Simulation summary

VBi [Pmma] by r2SCAN+rVV10 => magnetisation 0.018 T, spin polarisation at Fermi level -9 %
Rb2LiMnCl6 [P-3m1] by r2SCAN+U+rVV10 => magnetisation 0.19 T
Nb4Ru5Al [P4/mmm] by r²SCAN => magnetisation 0.078 T, spin polarisation at Fermi level 1 %
A15 Ti3Sb by r²SCAN => magnetisation 0.42 T, spin polarisation at Fermi level -3 %